DFT results

| Crystal | Space group | Theory | Result |
|---|---|---|---|
| Ti3Mo2Al | P4/mmm | HSE06 | cell volume V 95.54 Å³; number of formula units Z 1 |
| Ca2Rh3Cu2B4 | Fmmm | r2SCAN | volume of the unit cell 583.0 Å³; number of formula units Z 4; volume per atom 13.25 Å³ |
| sodium nitrate (NaNO3) | P-1 | r2SCAN | unit cell volume (Z = 2) 127.3 Å³ |
| A15 V3Pb | Pm-3n | PBEsol | conventional cell volume (Z = 2) 121.8 Å³; volume per atom 15.23 Å³ |
| Sc4HfN5 | Immm | r2SCAN | unit-cell volume (Z = 2) 227.8 Å³ |
| MgLa2ZrO | P4/mmm | MACE-MPA-0 (machine-learned potential) | volume of the conventional unit cell (Z = 1) 119.8 Å³ |
| calcium zinc oxysulfide (CaZnOS) | P6_3mc | HSE06 | cell volume (Z = 2) 139.8 Å³ |
| MgSc5Ni3Ag3 | Imm2 | r2SCAN | volume of the conventional unit cell (24 atoms) 421.2 Å³ |
| KNbO2 | R-3m | r2SCAN | volume of the conventional unit cell (hexagonal axes) 304.6 Å³; number of atoms in the cell 24 |
| Ca2AcSbO6 | Pc | r2SCAN | unit cell volume 280.2 Å³; number of atoms in the cell 20 |
| Ba2HgAsSb | P2_1/m | PBEsol | unit cell volume (10 atoms) 352.7 Å³ |
| SrCu2Te2 | I4/mmm | PBEsol | cell volume (Z = 2) 234.6 Å³; volume per atom 23.46 Å³ |
| CsMnCu3As2 | P2_1/m | r2SCAN+rVV10 | cell volume V 277.5 Å³; number of atoms in the cell 14 |
| ZrSe | I41md | r2SCAN | conventional cell volume 161.2 Å³; number of atoms in the cell 8 |
| Mg7Li | P-6m2 | PET-MAD-S 1.6 (machine-learned potential) | unit-cell volume 177.8 Å³; number of atoms in the cell 8 |
| BaSrBiVO6 | R3 | r2SCAN | unit cell volume (hexagonal axes) 446.2 Å³; number of atoms in the cell 30 |
| Nb2SeF14 | P2_1/c | r2SCAN+rVV10 | cell volume V 1047 Å³; number of formula units Z 4 |
| Zr3Si2 | P4/mbm | r2SCAN | unit cell volume 187.2 Å³; number of atoms in the cell 10; volume per atom 18.72 Å³ |
| HfScB4 | P6/mmm | r2SCAN | unit cell volume 59.78 Å³; number of atoms in the cell 6 |
| CaMgScAg3 | I4/mmm | HSE06 | conventional cell volume (Z = 4) 519.7 Å³ |
| RaBa2Th3O9 | P-3m1 | HSE06 | unit cell volume 286.9 Å³; number of formula units Z 1 |
| K2NbBiO6 | Fm-3m | PET-OMAD-S (machine-learned potential) | unit cell volume (40 atoms) 543.8 Å³; volume per atom 13.59 Å³ |
| Fr2NaPuAt6 | Fm-3m | r2SCAN+rVV10 | volume of the unit cell 1990 Å³; number of atoms in the cell 40 |
| Hf5Al4 | P6_3/mcm | MACE-MPA-0 (machine-learned potential) | cell volume 346.0 Å³; number of formula units Z 2 |
| Ba3(BO3)Br3 | P-1 | r2SCAN+rVV10 | unit cell volume 971.2 Å³; number of formula units Z 4 |
| TlV3O8 | P2_1/m | r2SCAN | volume of the unit cell (24 atoms) 327.8 Å³ |
| Na2Ni2F9 | R3 | r2SCAN+U | unit cell volume (hexagonal axes, Z = 3) 461.4 Å³ |
| KNa5Nb2O8 | P1 | r2SCAN | cell volume V 266.1 Å³; number of formula units Z 1; volume per atom 16.63 Å³ |
| Sr2PdCuIn4 | Amm2 | r2SCAN | cell volume 395.0 Å³; number of formula units Z 2 |
| Fr2LiGa3F12 | R-3m | r2SCAN | volume of the conventional unit cell (hexagonal axes, 54 atoms) 810.0 Å³ |
| Hf3ZrO2 | C2/m | r2SCAN | cell volume 369.7 Å³; number of formula units Z 4; volume per atom 15.40 Å³ |
| Rh2Cu | I4/mcm | PBEsol | volume of the unit cell (Z = 4) 160.3 Å³; volume per atom 13.36 Å³ |